formula, symmetry, functional, result
HfWC₂, P3̄m1, PBE, volume of the conventional unit cell 47.08 Å³; number of formula units Z 1
PdNi₂, P3̄m1, PET-OMat-S (machine-learned potential), volume of the conventional unit cell (Z = 2) 74.85 Å³